{"compound": "C14 Laves phase CsNa2", "space_group": "P63/mmc", "method": "r2SCAN", "remark": "metallic, and in good metals electrons carry most of the heat", "electronic thermal conductivity by Wiedemann Franz at 300 K [W/(m K)]": 21, "bulk over shear modulus": 1.92, "longitudinal sound speed [km/s]": 2.09, "transverse sound speed [km/s]": 1.16, "mean sound speed [km/s]": 1.29, "Debye temperature [K]": 99, "minimum lattice thermal conductivity [W/(m K)]": 0.16}
{"compound": "Hf4N", "space_group": "Pm-3m, #221", "method": "r2SCAN", "remark": "metallic, and in good metals electrons carry most of the heat", "electronic thermal conductivity by Wiedemann Franz at 300 K (PBEsol) [W/(m K)]": 29, "bulk over shear modulus": 1.79, "longitudinal sound speed [km/s]": 4.48, "transverse sound speed [km/s]": 2.53, "mean sound speed [km/s]": 2.82, "Debye temperature [K]": 319, "minimum lattice thermal conductivity [W/(m K)]": 0.77}
{"compound": "ZrTe4", "space_group": "P4/mcc", "method": "r2SCAN", "remark": "without scattering by electrons; metallic, and in good metals electrons carry most of the heat; the lattice part leaves out scattering by electrons, so may be too high", "electronic thermal conductivity by Wiedemann Franz at 300 K [W/(m K)]": 8.10, "lattice thermal conductivity along a at 300 K by the Boltzmann equation in r2SCAN [W/(m K)]": 3.28, "lattice thermal conductivity along b at 300 K by the Boltzmann equation in r2SCAN [W/(m K)]": 3.28, "lattice thermal conductivity along c at 300 K by the Boltzmann equation in r2SCAN [W/(m K)]": 5.31, "mean lattice thermal conductivity with one isotope of each element at 300 K by the Boltzmann equation in r2SCAN [W/(m K)]": 4.02, "lattice thermal conductivity in its best direction at 300 K by the Boltzmann equation in r2SCAN [W/(m K)]": 5.31}
{"compound": "AgGa2LaZn", "space_group": "I-4m2, #119", "method": "r2SCAN", "remark": "metallic, and in good metals electrons carry most of the heat", "electronic thermal conductivity by Wiedemann Franz at 300 K [W/(m K)]": 49, "bulk over shear modulus": 1.83, "longitudinal sound speed [km/s]": 4.38, "transverse sound speed [km/s]": 2.46, "mean sound speed [km/s]": 2.74, "Debye temperature [K]": 298, "minimum lattice thermal conductivity [W/(m K)]": 0.69}
{"compound": "BaCuRhZn", "space_group": "R3m, #160", "method": "r2SCAN", "remark": "metallic, and in good metals electrons carry most of the heat", "electronic thermal conductivity by Wiedemann Franz at 300 K [W/(m K)]": 35, "bulk over shear modulus": 2.65, "longitudinal sound speed [km/s]": 3.67, "transverse sound speed [km/s]": 1.84, "mean sound speed [km/s]": 2.06, "Debye temperature [K]": 217, "minimum lattice thermal conductivity [W/(m K)]": 0.51}
{"compound": "AgTi2", "space_group": "I4/mmm, #139", "system": "300 K", "method": "r2SCAN", "remark": "metallic, and in good metals electrons carry most of the heat; the lattice part leaves out scattering by electrons, so may be too high", "electronic thermal conductivity by Wiedemann Franz at 300 K [W/(m K)]": 33, "lattice thermal conductivity [W/(m K)]": 9.6, "isotopically pure lattice thermal conductivity [W/(m K)]": 9.8, "lattice thermal conductivity in 100 nm grains [W/(m K)]": 7.2, "lattice thermal diffusivity [mm²/s]": 4.3, "isochoric heat capacity [MJ/(m³ K)]": 2.26, "heat capacity weighted anharmonic linewidth percent of frequency": 1.3}
{"compound": "MgSc2Sn", "space_group": "P4/mmm, #123", "method": "r2SCAN", "remark": "metallic, and in good metals electrons carry most of the heat", "electronic thermal conductivity by Wiedemann Franz at 300 K [W/(m K)]": 28, "bulk over shear modulus": 1.50, "longitudinal sound speed [km/s]": 5.38, "transverse sound speed [km/s]": 3.20, "mean sound speed [km/s]": 3.54, "Debye temperature [K]": 375, "minimum lattice thermal conductivity [W/(m K)]": 0.83}
{"compound": "CuLa2Pd", "space_group": "Amm2, #38", "method": "r2SCAN", "remark": "metallic, and in good metals electrons carry most of the heat", "electronic thermal conductivity by Wiedemann Franz at 300 K [W/(m K)]": 12, "bulk over shear modulus": 4.94, "longitudinal sound speed [km/s]": 3.18, "transverse sound speed [km/s]": 1.27, "mean sound speed [km/s]": 1.44, "Debye temperature [K]": 146, "minimum lattice thermal conductivity [W/(m K)]": 0.37}
{"compound": "B4VY", "space_group": "Pbam, #55", "method": "r2SCAN", "remark": "metallic, and in good metals electrons carry most of the heat", "electronic thermal conductivity by Wiedemann Franz at 300 K (PBEsol) [W/(m K)]": 18, "bulk over shear modulus": 1.05, "longitudinal sound speed [km/s]": 9.79, "transverse sound speed [km/s]": 6.34, "mean sound speed [km/s]": 6.96, "Debye temperature [K]": 962, "minimum lattice thermal conductivity [W/(m K)]": 2.7}
{"compound": "C2Ge2TiV3", "space_group": "P3m1, #156", "method": "r2SCAN", "remark": "metallic, and in good metals electrons carry most of the heat", "electronic thermal conductivity by Wiedemann Franz at 300 K [W/(m K)]": 20, "bulk over shear modulus": 1.72, "longitudinal sound speed [km/s]": 7.24, "transverse sound speed [km/s]": 4.14, "mean sound speed [km/s]": 4.60, "Debye temperature [K]": 597, "minimum lattice thermal conductivity [W/(m K)]": 1.6}
{"compound": "La3OSc", "space_group": "Pm-3m, #221", "method": "r²SCAN+rVV10", "remark": "metallic, and in good metals electrons carry most of the heat", "electronic thermal conductivity by Wiedemann Franz at 300 K (r2SCAN) [W/(m K)]": 24, "bulk over shear modulus": 1.88, "longitudinal sound speed [km/s]": 4.13, "transverse sound speed [km/s]": 2.30, "mean sound speed [km/s]": 2.56, "Debye temperature [K]": 256, "minimum lattice thermal conductivity [W/(m K)]": 0.55}
{"compound": "Pt3Si", "space_group": "C2/m", "system": "at 300 K", "method": "r2SCAN", "remark": "metallic, and in good metals electrons carry most of the heat; the lattice part leaves out scattering by electrons, so may be too high", "electronic thermal conductivity by Wiedemann Franz at 300 K [W/(m K)]": 26, "lattice thermal conductivity [W/(m K)]": 2.5, "isotopically pure lattice thermal conductivity [W/(m K)]": 2.6, "lattice thermal conductivity in 100 nm grains [W/(m K)]": 2.1, "lattice thermal diffusivity [mm²/s]": 0.98, "isochoric heat capacity [MJ/(m³ K)]": 2.61, "heat capacity weighted anharmonic linewidth percent of frequency": 2.5}
{"compound": "Al8PdSc2", "space_group": "P4/mmm, #123", "method": "r2SCAN", "remark": "metallic, and in good metals electrons carry most of the heat", "electronic thermal conductivity by Wiedemann Franz at 300 K [W/(m K)]": 65, "bulk over shear modulus": 1.42, "longitudinal sound speed [km/s]": 7.30, "transverse sound speed [km/s]": 4.40, "mean sound speed [km/s]": 4.86, "Debye temperature [K]": 562, "minimum lattice thermal conductivity [W/(m K)]": 1.3}